According to self-consistent phonons (a learned potential corrected by r2SCAN, on DFT's structure as the potential relaxed it when warm), NaCdSb (space group Pnma) (temperature: 600) has a lowest temperature of dynamical stability from SCPH with an r2SCAN-corrected MLIP of 0.0 K and a degree of anharmonicity σ at 600 K from SCPH with a machine-learned potential corrected to r2SCAN, neglecting zero-point vibrations of 0.41.